When CoPd6Cu (space group Fm-3m) is calculated with r²SCAN, the cell volume is 454.4 Å³ and the number of formula units Z is 4.